Calculated properties

manganese gallium oxide (MnGa2O4) (space group C2/m) by r²SCAN (remark: not the ground state) -> cell volume 150.6 Å³, number of atoms in the cell 14, volume per atom 10.75 Å³
RbTlPdF3Br (space group Pm) by GAM -> volume of the conventional unit cell 168.6 Å³, number of atoms in the cell 7, volume per atom 24.09 Å³
infinite-layer CaCuO2 by WC -> unit cell volume 46.48 Å³, number of atoms in the cell 4
Zn3SnSe5 (space group P3m1) by r²SCAN+rVV10 -> conventional cell volume 1714 Å³, number of formula units Z 8, volume per atom 23.81 Å³
strontium platinum cobalt silicide (Sr2PtCoSi2) (space group P-4m2) by HSE06 -> volume of the conventional unit cell (Z = 1) 140.6 Å³
In4P2BiSb (space group R3m) by r²SCAN -> cell volume V (hexagonal axes) 743.9 Å³, number of atoms in the cell 24
Fr3RbCu4 intermetallic (space group Pmmm) by PBEsol -> volume of the conventional unit cell (8 atoms) 287.4 Å³
NpB2Si (space group R-3m) by PET-OMat-S (machine-learned potential) -> unit cell volume (hexagonal axes, Z = 9) 541.7 Å³
W2RuPt2Si4 (space group P3m1) by LDA -> cell volume V 144.5 Å³, number of formula units Z 1, volume per atom 16.05 Å³
rubidium cobalt selenide (RbCoSe2) (space group I-4m2) by PBEsol -> cell volume V (Z = 2) 194.6 Å³, volume per atom 24.32 Å³
VF3Cl (space group Pm-3m) by PBEsol -> volume of the conventional unit cell 60.19 Å³, number of atoms in the cell 5
Ti3ON2 (space group Immm) by r²SCAN -> unit-cell volume 115.1 Å³, number of atoms in the cell 12, volume per atom 9.590 Å³